Computed values

- CuNaTe (space group P4/nmm): r²SCAN unit cell volume 135.2 Å³, number of formula units Z 2
- CuCeCsSe$_{3}$ (space group Cmcm): r²SCAN unit cell volume (Z = 4) 723.1 Å³
- Au$_{3}$SrBa$_{2}$O$_{6}$ (space group C2/m): r2SCAN+D3(BJ)-ATM unit cell volume (Z = 2) 523.9 Å³
- LaMg$_{2}$Si$_{2}$ (space group P4/mmm): SCAN+rVV10 unit cell volume 106.9 Å³, number of formula units Z 1
- Ir$_{5}$Mn$_{3}$Nb (space group R3): r²SCAN unit cell volume (hexagonal axes, 27 atoms) 390.1 Å³
- Sc$_{4}$AsSb$_{2}$Bi (space group P2/m): r²SCAN unit cell volume 196.6 Å³, number of formula units Z 1
- Ca$_{3}$BN$_{2}$Br$_{3}$ (space group R32): GGA-PBEsol unit cell volume (hexagonal axes, 108 atoms) 2607 Å³
- La6RhBi3Se2 (space group C2/m): r²SCAN unit cell volume 781.9 Å³, number of formula units Z 2
- NiRuWTi (space group P4mm): GGA-PBE unit cell volume (Z = 1) 57.33 Å³
- PbSiO3 (space group Pm-3m): GGA-PBEsol unit cell volume 51.13 Å³, number of atoms in the cell 5
- CuBiSCl$_{2}$ (space group Cmcm): r²SCAN unit cell volume 438.8 Å³, number of atoms in the cell 20
- TiBr$_{2}$ (space group Fm$\bar{3}$m): MS2 unit cell volume 299.4 Å³, number of formula units Z 4